According to r2SCAN, C2GeS3Y6 (space group C2/m, No. 12) has a CIE L* of 63, a CIE 1976 a* coordinate of 0.00, a b* (CIELAB color) of 6 and a CIELAB chroma C* of 6.
According to r²SCAN with HSE06 band edges, Sc on Cd2SeTe(001) (remark: this method failed a lab check: a barrier's change between two contacts on one III–V crystal; this method failed a lab check: a barrier's change between two nitrides or other such compounds on Si or Ge) has a Schottky barrier Φ_n of -0.37 eV and a Schottky barrier Φ_p of 1.47 eV.
According to r²SCAN with HSE06 band edges, Li_Mg in maricite-type AgMgO4V (remark: further charges may be stable) has a (0/-1) CTL above the VBM of 0.76 eV and a (0/-1) CTL below the CBM of 3.05 eV.
According to r²SCAN+rVV10, CsRbS4Y2 (space group P-6m2, No. 187) has a d_NN(Y–S) of 2.76 Å, a d_NN(Rb–S) of 3.30 Å and a d_NN(Cs–S) of 3.45 Å.